First-principles data

compound  symmetry  method  result
Mn2TiSi  Fm-3m  DFT (r2SCAN)  3d-projected electron count per Mn site in the occupied bands 6.0; occupied Mn 3d band center relative to the Fermi level -2.09 eV; 3d-projected electron count per Ti site in the occupied bands 3.1; occupied Ti 3d band center relative to the Fermi level -2.29 eV; 3p-projected electron count per Si site in the occupied bands 3.1; occupied Si 3p band center relative to the Fermi level -4.35 eV
CoIrAl2  Fm-3m  DFT (r2SCAN)  3d-projected electron count per Co site in the occupied bands 8.0; occupied Co 3d band center relative to the Fermi level -1.87 eV; 5d-projected electron count per Ir site in the occupied bands 8.3; occupied Ir 5d band center relative to the Fermi level -3.64 eV; 3p-projected electron count per Al site in the occupied bands 2.2; occupied Al 3p band center relative to the Fermi level -4.71 eV
Ti8AlBi2  C2/m  DFT (r2SCAN)  3d-projected electron count per Ti site in the occupied bands 2.9; occupied Ti 3d band center relative to the Fermi level -1.28 eV; 3p-projected electron count per Al site in the occupied bands 2.7; occupied Al 3p band center relative to the Fermi level -2.45 eV; 6s-projected electron count per Bi site in the occupied bands 1.7; occupied Bi 6s band center relative to the Fermi level -11.78 eV
Rb2Ga2P2S9  Pmn21  r²SCAN+rVV10  4p-projected electron count per Rb site in the occupied bands 6.0; mean energy of the filled rubidium 4p states measured from the valence band edge -9.86 eV; 4s-projected electron count per Ga site in the occupied bands 0.9; mean energy of the filled gallium 4s states measured from the valence band edge -7.47 eV; 4p-projected electron count per Ga site in the occupied bands 1.7; 3p-projected electron count per P site in the occupied bands 2.8